Calculated properties

With r²SCAN+D3(BJ)-ATM, we obtain for Nb2Rh (I4/mcm, no. 140) a ΔH_f of -0.3 eV per atom.
With r2SCAN, we obtain for LiPN2 (Pca21) a ΔH_f of -1.0 eV per atom.